When PdTe (R-3m) is calculated with rev-vdW-DF2, the net moment m per formula unit is 0.00 Bohr magnetons.